PET-OMat-S (machine-learned potential) predicts that LiScS2 [R-3m] has an atomic volume of 18.0 Å3/atom.

a calculation of effective masses (r²SCAN on HSE06's structure, without spin-orbit coupling) gives KMgSb [P4/nmm] a direction-averaged hole mass of 0.64 m_e, an electron effective mass for density of states calculations of 0.42 m_e, an electron effective mass in the lightest direction of 0.22 m_e, an electron effective mass in the heaviest direction of 1.66 m_e, an interband spacing to the next-higher band at the electron band edge of 0.18 eV and a hole DOS mass of 3.62 m_e.

r²SCAN, from the Fermi surface predicts that Ti₂Os [P3̄m1] has a ⟨ħω_p⟩ of 3.96 eV.

PET-OMat-S (machine-learned potential) gives alpha-Sn (uniaxial ε_[111] = +2%, ε⊥ = 0) a lowest optical phonon frequency at Γ (imaginary shown as negative) of 172.5 cm⁻¹.